G₀W₀@r²SCAN (with r²SCAN's spin-orbit coupling added) predicts that tetragonal Zn2SnSiAs4 (space group I-4, no. 82) has a computed G0W0+SOC direct band gap of 1.39 eV and a computed energy of the minimum direct gap above E_g in G₀W₀ with SO coupling of 0.00 eV. G₀W₀@r²SCAN (with r²SCAN's spin-orbit coupling added) gives monoclinic Ca2InGa2GeSi2O12F (space group P2_1/m, no. 11) a computed G0W0+SOC direct band gap of 5.32 eV and a computed energy of the minimum direct gap above E_g in G₀W₀ with SO coupling of 0.05 eV. G₀W₀@r²SCAN predicts that HP3-silicon disulfide has a computed G0W0+SOC direct band gap of 4.98 eV and a computed energy of the minimum direct gap above E_g in G₀W₀ with SO coupling of 0.13 eV. G₀W₀@r²SCAN gives orthorhombic Ca2PF (space group Pmmn, no. 59) a computed G0W0+SOC direct band gap of 2.56 eV and a computed energy of the minimum direct gap above E_g in G₀W₀ with SO coupling of 0.00 eV. G₀W₀@r²SCAN (with r²SCAN's spin-orbit coupling added) predicts that tetragonal MgGa2SiN4 (space group I-42m, no. 121) has a computed G0W0+SOC direct band gap of 4.82 eV and a computed energy of the minimum direct gap above E_g in G₀W₀ with SO coupling of 0.19 eV. G₀W₀@r²SCAN (with r²SCAN's spin-orbit coupling added) gives orthorhombic BaH(OH) (space group Pnma, no. 62) a computed G0W0+SOC direct band gap of 6.19 eV and a computed energy of the minimum direct gap above E_g in G₀W₀ with SO coupling of 0.13 eV. G₀W₀@r²SCAN (with r²SCAN's spin-orbit coupling added) gives Mg2SnSiN4 (space group I-42m) a computed G0W0+SOC direct band gap of 3.62 eV and a computed energy of the minimum direct gap above E_g in G₀W₀ with SO coupling of 0.53 eV. G₀W₀@r²SCAN gives tetragonal LiNH2 (lithium amide) (space group P-42_1m, no. 113) a computed G0W0+SOC direct band gap of 6.57 eV and a computed energy of the minimum direct gap above E_g in G₀W₀ with SO coupling of 0.00 eV. G₀W₀@r²SCAN (with r²SCAN's spin-orbit coupling added) predicts that monoclinic Pb4TiO6 (space group Cc, no. 9) has a computed G0W0+SOC direct band gap of 3.37 eV and a computed energy of the minimum direct gap above E_g in G₀W₀ with SO coupling of 0.05 eV.